DFT results

Within r²SCAN, tetragonal AuPt3Ni2 (space group No. 123) is found to have a magnetization M of 0.49 Bohr magnetons per atom. Within r²SCAN, orthorhombic ZnZr3S (space group No. 63) is found to have a magnetization M of 0.00 Bohr magnetons per atom. Within r²SCAN+SOC, tetragonal Hf2Mn2CSi2 (space group No. 139) (spin-polarized, FM) is found to have a magnetization M of 0.34 Bohr magnetons per atom. Within GGA-PBEsol, tetragonal AgNi2Pd4Co (space group No. 99) is found to have a magnetization M of 0.58 Bohr magnetons per atom.